First-principles data

We ran r²SCAN+rVV10 on SrPb2US6 [No. 146] and found that its unit cell volume (hexagonal axes, Z = 3) is 832.8 Å³. We ran WC on Hf3VFe4 [No. 123] and found that its conventional cell volume (Z = 1) is 113.6 Å³ and its volume per atom is 14.20 Å³. We ran r²SCAN+rVV10 on TaTe5 [No. 63] and found that its unit cell volume is 756.2 Å³ and its number of formula units Z is 4. We ran PBE on Na3CoO3 [No. 217] and found that its volume of the unit cell (Z = 8) is 886.7 Å³. We ran PET-OMAD-S (machine-learned potential) on C54 TiGe2 and found that its volume of the unit cell is 371.7 Å³ and its number of formula units Z is 8. When Ca2As2O7 [No. 2] is calculated with PBEsol, the unit cell volume (22 atoms) is 285.3 Å³. When rhombohedral BiI3 [R-3] is calculated with PBE, the cell volume (hexagonal axes) is 1243 Å³ and the number of formula units Z is 6. When Rb2MgSiTe2Se2 [No. 18] is calculated with r²SCAN+rVV10, the volume of the unit cell is 499.5 Å³ and the number of formula units Z is 2. We ran r2SCAN on Li3PmTb2S6 [No. 12] and found that its conventional cell volume (24 atoms) is 504.2 Å³. When antifluorite Mg2Ge [Fm-3m] is calculated with r2SCAN, the volume of the conventional unit cell is 258.1 Å³, the number of atoms in the cell is 12 and the volume per atom is 21.51 Å³. We ran HSE06+D3 on Sc15In16VS48 [No. 1] and found that its unit cell volume (80 atoms) is 1775 Å³ and its volume per atom is 22.19 Å³. We ran vdW-DF on cubic perovskite CaSnO3 [No. 221] and found that its unit cell volume (5 atoms) is 70.47 Å³. We ran vdW-DF2 on MgSn2 [No. 166] and found that its unit cell volume (hexagonal axes) is 289.5 Å³ and its number of atoms in the cell is 9. When NiMoP2 [No. 194] is calculated with PBE, the unit cell volume (8 atoms) is 108.6 Å³. When Ba2AsPS6 [No. 146] is calculated with HSE06+D3(BJ), the volume of the conventional unit cell (hexagonal axes) is 746.0 Å³ and the number of formula units Z is 3. We ran PET-OMAD-S (machine-learned potential) on Pt2Pd5 [C2/m] and found that its unit cell volume is 204.8 Å³, its number of formula units Z is 2 and its volume per atom is 14.63 Å³. When sulvanite-type Cu3VTe4 is calculated with r2SCAN, the unit cell volume (8 atoms) is 206.2 Å³ and the volume per atom is 25.78 Å³. When KLa2I5 [No. 140] is calculated with HSE06+D3, the conventional cell volume (Z = 4) is 1118 Å³ and the volume per atom is 34.93 Å³. When PrNi4B [No. 191] is calculated with r2SCAN, the unit cell volume (Z = 2) is 153.1 Å³. We ran PET-OMAD-S (machine-learned potential) on In4Sn2SeS [No. 82] and found that its unit-cell volume is 503.5 Å³, its number of formula units Z is 2 and its volume per atom is 31.47 Å³. We ran r²SCAN+rVV10 on HfZr2MoTe8 [No. 12] and found that its unit cell volume (24 atoms) is 700.9 Å³ and its volume per atom is 29.20 Å³. We ran r2SCAN on glaserite-type K1.5Na0.5CrO4 and found that its cell volume is 218.8 Å³ and its number of atoms in the cell is 14. We ran SevenNet-l3i5 (machine-learned potential) on fluorite ThO2 and found that its conventional cell volume is 177.5 Å³ and its number of formula units Z is 4. When Li2SnS3 [No. 12] is calculated with r²SCAN+rVV10, the unit cell volume is 431.5 Å³ and the number of formula units Z is 4.